DFT results

Ta2Ti3C4 in #12 by DFT-r2SCAN → elastic constant (C11) 417 GPa, elastic constant (C12) 117 GPa, elastic constant (C13) 150 GPa, elastic constant (C22) 464 GPa, elastic constant (C23) 109 GPa, elastic constant (C33) 495 GPa
C11H20AuClN4O in P-1 by r2SCAN+rVV10 → energy above hull 187 meV/atom, cohesive energy 4.34 eV/atom, density 2.19 g/cm³, formation energy with spin-orbit coupling -0.168 eV/atom
Fe2Zr3Si3(010) surface in #63, top layer 2 Zr, then 2 Si by DFT-r2SCAN → surface energy 1.74 J/m2
GaAl3N3P in #1 by DFT-r2SCAN → density 3.670 g/cm³, mean distance to the nearest neighbour 1.960 Å, lattice constant a 6.260 Å, lattice constant b 6.263 Å, lattice constant c 6.648 Å
Al2CoHf in #63 by MACE-MPA-0 (machine-learned potential) → volume 15.4 Å³/atom
Co2Mn5 in #166 by DFT-r2SCAN → net moment 0.00 μB/atom
Ca4Se3S in R3m, (11-23) surface by r2SCAN+rVV10 → surface energy 0.67 J/m2
Sn4In4Mg3 in #12 by DFT-r2SCAN → states at the Fermi level per eV per atom of its element (In 5s) 0.094, states at the Fermi level per eV per atom of its element (In 5p) 0.32, states at the Fermi level per eV per atom of its element (Sn 5s) 0.063, states at the Fermi level per eV per atom of its element (Sn 5p) 0.46
Ti8CuN4 in #12 by DFT-r2SCAN → nearest neighbours (Ti–N) 2.04 Å, nearest neighbours (Cu–Ti) 2.84 Å
CoZn2O4 in #91, T/K = 300 by r2SCAN+U → frequency below which heat is carried (50%) 56 cm-1, frequency below which heat is carried (90%) 96 cm-1
Ra4GeSiS8 in #26 by r2SCAN+rVV10 → volume 27.8 Å³/atom
In2AuNb in #123 by DFT-r2SCAN → unscreened plasma energy of free electrons 4.20 eV, lowest plasmon 13.40 eV, sunlight absorbed by an opaque piece 52 %, daylight through a 10 nm film 25 %, width of hyperbolic range 0.00 eV, mean interband ε2 from 800 to 2500 nm 14
12H-Ru2Cr2Ba6Na2O17 by r2SCAN shifted to the HSE06 gap → refractive index at 589 nm (across c) 2.10, refractive index at 589 nm (along c) 2.24
NiMoAs in #189, P substitutional on As (PAs) (3-fold site), 1-in-9 replacement by DFT-r2SCAN → density of states within about 0.4 eV of the Fermi level 0.671 states/eV per atom
In(HF2)F2 in C2/c by r2SCAN+rVV10 → mean electron mass 0.56 m_e
Na2VO6P in #14 by DFT-r2SCAN → elastic constant (C46) -1.0 GPa
Cs3PaCl8 in I-42m by r2SCAN+rVV10 → distance to the next valence band 0.00 eV
chalcopyrite silver gallium ditelluride, -2.25% uniaxial strain parallel to [110] by DFT-HSE06 → lattice constant a 6.308 Å, lattice constant c 12.31 Å, density 5.867 g/cm³, mean distance to the nearest neighbour 2.671 Å, shortest distance from Te to its first shell of neighbours 2.634 Å, longest distance from Te to its first shell of neighbours 2.790 Å; vs measured: unstrained AgGaTe2 (chalcopyrite, I-42d): a = 6.301, c = 11.96 Å (298 K), density 6.05 g/cm³ (X-ray)
Cs3NiCl5 in C2/m by r2SCAN+U+rVV10 → energy above hull 50 meV/atom, density 3.55 g/cm³
chalcopyrite AgAlSe2 in I-42d by DFT-HSE06 → computed band gap 2.34 eV; vs measured: band gap 2.55 eV (chalcopyrite)
I-42d ZnSiAs2(100) on P-4m2 Ga2AsP(001) [zincblende (100)], fit 4 by r2SCAN+rVV10 → shortest distance across 2.32 Å, interface dipole -0.34 eV
InLaBaS4 in #11 by r2SCAN+rVV10 → energy above hull 88 meV/atom, cohesive energy 4.92 eV/atom, density 4.49 g/cm³
ordered MgSe0.8S0.2 in #71, F substitutional on S (FS), in the growth regime where the defect forms most readily by r2SCAN with HSE06 band edges (remark: further charges may be stable) → formation energy with Fermi level in mid gap 0.27 eV
potassium hexafluororhodate(IV) in #164 by r2SCAN and HSE06 → electronic permittivity 2.35, ionic permittivity 4.02, refractive index 1.53, birefringence 0.030, reflectance below the gap 0.044, electronic polarisability 9.66 Å³ per formula unit
AuAgSr4N in #63 by DFT-r2SCAN → permittivity at 633 nm (ε1) 0.05, permittivity at 633 nm (ε2) 5.9
In3AlP4 in I-42m, wavelength: 470, thickness: 500, diameter: 20, bias: 1.2, gap: HSE06, bands: semilocal by HSE06, with r2SCAN's spin-orbit correction → computed band gap in the photodiode 1.96 eV
Cu2GaAlSe2S2 in C2 by DFT-r2SCAN → highest phonon frequency 441 cm-1, highest longitudinal phonon frequency at gamma 440 cm-1, mean phonon frequency 201 cm-1, Debye temperature of the mean phonon frequency 386 K, widest phonon gap 22 cm-1, zero point energy 37.5 meV/atom
Pt3LaSi in #107 by DFT-r2SCAN → resistivity times mean free path along worst axis 19.2 ×10⁻¹⁶ Ω m²
lithium cadmium borate in #2 by DFT-r2SCAN → electrons per atom (filled shells, Cd 4d) 9.9, band centre from the valence band top (filled shells, Cd 4d) -6.37 eV, electrons per atom (filled shells, B 2p) 1.1, band centre from the valence band top (filled shells, B 2p) -4.19 eV, electrons per atom (filled shells, O 2p) 5.1, band centre from the valence band top (filled shells, O 2p) -2.62 eV
MgAg2GeTe4(010) surface in #7 by r2SCAN+rVV10 → surface energy 0.30 J/m2
RuOs3Ti4Hf8 in #139 by SevenNet-l3i5 (machine-learned potential) → shear modulus (Hill average) 25.07 GPa, Young's modulus (Hill average) 70.88 GPa, highest zone-centre vibration of the computed cell 192.2 cm⁻¹, Poisson's ratio (Hill average) 0.414, longitudinal speed of sound in a polycrystal 3.631 km/s, transverse speed of sound in a polycrystal 1.392 km/s
Ta5Sc in #189, pressurized to 1 GPa by DFT-r2SCAN → volume 19.0 Å³/atom